DFT results

GaCu2BiSe4 (I-42m)
functional: r²SCAN shifted to the HSE06 gap with spin–orbit coupling
RI at 589 nm (polarization ⊥ c): 2.93
nc(589 nm): 3.55

Ga2K2As2O (C2/m)
functional: r2SCAN meta-GGA
average volume per atom: 22.7 Å³ per atom

cuspidine-type Ga2Gd4O9
functional: r²SCAN and HSE06
ε(0): 14.8

Al2IrBa (Cmcm)
functional: r2SCAN meta-GGA
CIE L*: 73
color coordinate a*: 2
yellowness (b*): 5
C*: 5

Sc4RuPt3 (I4/mmm)
functional: r2SCAN meta-GGA
CIE L*: 74
color coordinate a*: 4
yellowness (b*): 13
C*: 13

Na2Au (I4/mcm)
functional: r2SCAN meta-GGA
density of states at the Fermi energy including spin-orbit interaction: 0.30 per eV per atom

amorphous Sn0.63Ge0.27Zn0.1O1.9
functional: r²SCAN+rVV10
remark: a learned potential made the glass
dens.: 5.98 g/cm³

Al4PdNi15 (P4/mmm)
functional: r²SCAN with spin–orbit coupling
mL(Pd) with spins along the a direction: 0.034 Bohr magnetons